Computed values

Within r²SCAN + SOC, holes in ScInSnF₆ (scandium indium tin fluoride) (P3m1, no. 156) (remark: The holes are so heavy that they may hop rather than move in bands, which the calculation assumes) is found to have a Seebeck coefficient at 300 K (doping 1e+18 per cm³) of 742 μV/K, a Seebeck coefficient at 300 K (doping 1e+19 per cm³) of 543 μV/K, a Seebeck coefficient at 300 K (doping 1e+20 per cm³) of 346 μV/K and a Seebeck coefficient at 300 K (doping 1e+21 per cm³) of 154 μV/K.
Within anisotropic Eliashberg theory in r²SCAN, Zr3Al (Pm-3m) is found to have a superconducting temperature by anisotropic Eliashberg theory in r2SCAN of 0.7 K. Measurements on it find a superconducting temperature of 0.73 K.